Calculations on Cd₂PPbSb₃Sn (space group P1, No. 1) with DFT-r2SCAN yield a volume of 33.2 Å³/atom.

With r2SCAN+D3(BJ), we obtain for LuNbO₄ (lutetium niobate) (space group P4/nbm, No. 125) a volume of 11.6 Å³/atom.

With MS0, we obtain for Ba2ZrPbO6 (space group Fm-3m) a volume of 15.4 Å³/atom.

Calculations on Ba₃In₂Zn (space group P4/mmm, No. 123) with AM05 yield a volume of 34.7 Å³/atom.

Calculations on K₆P₄Re (space group P6₃mc, No. 186) with r2SCAN+rVV10 yield a volume of 30.9 Å³/atom.

Calculations on LiN₃Si₂ (space group P6₁, No. 169) with DFT-HSE06 yield a volume of 9.5 Å³/atom.

Calculations on O₂SnZn (space group C2/m, No. 12) with DFT-r2SCAN yield a volume of 15.3 Å³/atom.

With PET-OMAD-S (machine-learned potential), we obtain for RbKC2 (space group Pmm2) a volume of 25.7 Å³/atom.